DFT results

According to r²SCAN, ordered Sr<sub>0.5</sub>Ca<sub>0.5</sub>GeN<sub>2</sub> in I-4, No. 82 (remark: signs depend on the cell's orientation) has a Pockels tensor component r<sub>63</sub> (electronic part) of -1.33 pm/V, a Pockels tensor component r<sub>41</sub> (electronic part) of -1.44 pm/V, a Pockels tensor component r<sub>51</sub> (electronic part) of 0.05 pm/V and a Pockels tensor component r<sub>13</sub> (electronic part) of 0.05 pm/V.

According to r2SCAN and r2SCAN+rVV10, ordered Mg<sub>0.5</sub>Hg<sub>0.5</sub>SnP<sub>2</sub> in I-4, No. 82 (remark: signs depend on the cell's orientation) has a Pockels tensor component r<sub>63</sub> (electronic part) of -3.94 pm/V, a Pockels tensor component r<sub>41</sub> (electronic part) of -3.94 pm/V, a Pockels tensor component r<sub>51</sub> (electronic part) of 0.03 pm/V and a Pockels tensor component r<sub>13</sub> (electronic part) of 0.03 pm/V.

According to r2SCAN and r2SCAN+rVV10, Al2SbAs in I-42d (remark: signs depend on the cell's orientation) has a Pockels tensor component r<sub>41</sub> (electronic part) of 1.83 pm/V and a Pockels tensor component r<sub>63</sub> (electronic part) of 1.83 pm/V.

According to r²SCAN, Ba2MgSi2O7 in P-421m (remark: signs depend on the cell's orientation) has a Pockels tensor component r<sub>41</sub> (electronic part) of 0.08 pm/V and a Pockels tensor component r<sub>63</sub> (electronic part) of 0.08 pm/V.

At the r2SCAN and r2SCAN+rVV10 level, As1 K1 Sn1 in P6<sub>3</sub>mc, No. 186 (remark: signs depend on the cell's orientation) shows a Pockels tensor component r<sub>33</sub> (electronic part) of 7.29 pm/V, a Pockels tensor component r<sub>51</sub> (electronic part) of 0.20 pm/V and a Pockels tensor component r<sub>13</sub> (electronic part) of 0.12 pm/V.

At the r²SCAN level, ordered MgSe<sub>0.5</sub>S<sub>0.5</sub> in P3m1, No. 156 (remark: signs depend on the cell's orientation) shows a Pockels tensor component r<sub>33</sub> (electronic part) of 0.06 pm/V, a Pockels tensor component r<sub>13</sub> (electronic part) of -0.25 pm/V, a Pockels tensor component r<sub>51</sub> (electronic part) of -0.24 pm/V and a Pockels tensor component r<sub>22</sub> (electronic part) of 0.00 pm/V.

At the r2SCAN and r2SCAN+rVV10 level, Ag2 Ba1 Hf1 S4 in I222, No. 23 (remark: signs depend on the cell's orientation) shows a Pockels tensor component r<sub>52</sub> (electronic part) of -1.05 pm/V, a Pockels tensor component r<sub>41</sub> (electronic part) of -1.07 pm/V and a Pockels tensor component r<sub>63</sub> (electronic part) of -0.99 pm/V.

According to r²SCAN, Ga1 Na1 O4 Si1 in P6<sub>3</sub>, No. 173 (remark: signs depend on the cell's orientation) has a Pockels tensor component r<sub>33</sub> (electronic part) of -0.17 pm/V, a Pockels tensor component r<sub>13</sub> (electronic part) of -0.01 pm/V, a Pockels tensor component r<sub>41</sub> (electronic part) of 0.00 pm/V and a Pockels tensor component r<sub>51</sub> (electronic part) of -0.01 pm/V.

According to r²SCAN, AlNb3(PO4)6 in R3 (remark: signs depend on the cell's orientation) has a Pockels tensor component r<sub>33</sub> (electronic part) of 0.81 pm/V, a Pockels tensor component r<sub>11</sub> (electronic part) of 0.50 pm/V, a Pockels tensor component r<sub>22</sub> (electronic part) of -0.42 pm/V, a Pockels tensor component r<sub>13</sub> (electronic part) of -0.31 pm/V, a Pockels tensor component r<sub>51</sub> (electronic part) of -0.32 pm/V and a Pockels tensor component r<sub>41</sub> (electronic part) of 0.00 pm/V.

According to r²SCAN, Mg3 S2 Se1 in Cc, No. 9 (remark: signs depend on the cell's orientation) has a Pockels tensor component r<sub>33</sub> (electronic part) of 0.60 pm/V, a Pockels tensor component r<sub>21</sub> (electronic part) of 0.41 pm/V, a Pockels tensor component r<sub>62</sub> (electronic part) of 0.41 pm/V, a Pockels tensor component r<sub>11</sub> (electronic part) of -0.41 pm/V, a Pockels tensor component r<sub>13</sub> (electronic part) of -0.29 pm/V and a Pockels tensor component r<sub>23</sub> (electronic part) of -0.29 pm/V.

At the r²SCAN level, HfSnO4 in I-4m2 (remark: signs depend on the cell's orientation) shows a Pockels tensor component r<sub>51</sub> (electronic part) of 0.03 pm/V and a Pockels tensor component r<sub>13</sub> (electronic part) of 0.03 pm/V.

According to r2SCAN and r2SCAN+rVV10, La1 P1 Se1 Sr1 in R3m, No. 160 (remark: signs depend on the cell's orientation) has a Pockels tensor component r<sub>51</sub> (electronic part) of 0.55 pm/V, a Pockels tensor component r<sub>33</sub> (electronic part) of 0.61 pm/V, a Pockels tensor component r<sub>13</sub> (electronic part) of 0.48 pm/V and a Pockels tensor component r<sub>22</sub> (electronic part) of -0.51 pm/V.

At the r2SCAN and r2SCAN+rVV10 level, C<sub>6</sub>H<sub>15</sub>BrN<sub>3</sub>NaO<sub>3</sub> in P31c, No. 159 (remark: signs depend on the cell's orientation) shows a Pockels tensor component r<sub>51</sub> (electronic part) of 0.06 pm/V, a Pockels tensor component r<sub>11</sub> (electronic part) of -0.19 pm/V, a Pockels tensor component r<sub>33</sub> (electronic part) of 0.37 pm/V and a Pockels tensor component r<sub>13</sub> (electronic part) of 0.05 pm/V.

According to r²SCAN, F7 Ge1 In1 in P2<sub>1</sub>, No. 4 (remark: signs depend on the cell's orientation) has a Pockels tensor component r<sub>61</sub> (electronic part) of -0.06 pm/V, a Pockels tensor component r<sub>32</sub> (electronic part) of -0.01 pm/V, a Pockels tensor component r<sub>41</sub> (electronic part) of -0.04 pm/V, a Pockels tensor component r<sub>12</sub> (electronic part) of -0.06 pm/V, a Pockels tensor component r<sub>63</sub> (electronic part) of -0.04 pm/V and a Pockels tensor component r<sub>52</sub> (electronic part) of -0.04 pm/V.

According to r²SCAN, Ag3 N1 O3 Se1 in R3c, No. 161 (remark: signs depend on the cell's orientation) has a Pockels tensor component r<sub>33</sub> (electronic part) of 0.46 pm/V, a Pockels tensor component r<sub>13</sub> (electronic part) of 0.90 pm/V, a Pockels tensor component r<sub>22</sub> (electronic part) of -2.20 pm/V and a Pockels tensor component r<sub>51</sub> (electronic part) of 0.88 pm/V.

At the r²SCAN level, Ba6Nb2O11 in P1 (remark: signs depend on the cell's orientation) shows a Pockels tensor component r<sub>22</sub> (electronic part) of 0.18 pm/V, a Pockels tensor component r<sub>21</sub> (electronic part) of 0.10 pm/V, a Pockels tensor component r<sub>32</sub> (electronic part) of -0.17 pm/V, a Pockels tensor component r<sub>52</sub> (electronic part) of 0.01 pm/V, a Pockels tensor component r<sub>61</sub> (electronic part) of 0.06 pm/V and a Pockels tensor component r<sub>13</sub> (electronic part) of -0.03 pm/V.